| formula | symmetry | theory | result |
|---|---|---|---|
| Ge2SeTe | R-3m | PET-OMat-S (machine-learned potential) | volume of the unit cell (hexagonal axes) 298.5 Å³; number of atoms in the cell 12 |
| Ti-Ta-W compound TiTaW4 | Cmmm | optB88-vdW | volume of the unit cell 196.1 Å³; number of atoms in the cell 12; volume per atom 16.34 Å³ |
| lanthanum zirconium oxide (La2ZrO5) | Pnma | GGA-PBEsol | volume of the unit cell 515.8 Å³; number of atoms in the cell 32; volume per atom 16.12 Å³ |
| Sr2NiO3Br | P4/nmm | r²SCAN+rVV10 | volume of the unit cell (Z = 2) 226.0 Å³ |
| Ag-Cu compound Ag3Cu | I4/mmm | EAM (force field) | volume of the unit cell 128.2 Å³; number of formula units Z 2; volume per atom 16.03 Å³ |
| Lu-Au-Sn compound LuAuSn | P63mc | SevenNet-0 (machine-learned potential) | volume of the unit cell (Z = 2) 140.4 Å³ |
| beta-SrCN2 | - | HSEsol | volume of the unit cell (hexagonal axes) 201.2 Å³; number of atoms in the cell 12; volume per atom 16.77 Å³ |
| Ge3Si | P3m1 | Tersoff (force field) | volume of the unit cell 175.5 Å³; number of atoms in the cell 8 |
| T′-La4Ni3O8 | - | MACE-MPA-0 (machine-learned potential) | volume of the unit cell 431.3 Å³; number of formula units Z 2 |
| PdAuZn | I4mm | HSE | volume of the unit cell 92.35 Å³; number of atoms in the cell 6 |
| Na2TeF6 | P-31m | HSE | volume of the unit cell 132.9 Å³; number of atoms in the cell 9 |
| TaAgPdCu | P4/nmm | MACE-MPA-0 (machine-learned potential) | volume of the unit cell 125.4 Å³; number of formula units Z 2 |
| Ta-Cu compound Ta5Cu3 | P4/mmm | BEEF-vdW | volume of the unit cell (Z = 1) 129.1 Å³ |
| Hf4Zr8C8S5 | R3m | r²SCAN | volume of the unit cell (hexagonal axes, 75 atoms) 1133 Å³ |
| barium lead sulfide (BaPb4S5) | Immm | GGA-PBEsol | volume of the unit cell (Z = 2) 537.3 Å³ |
| W-Mo-Co-Ru compound W2Mo4CoRu3 | Amm2 | SevenNet-l3i5 (machine-learned potential) | volume of the unit cell (Z = 2) 297.7 Å³ |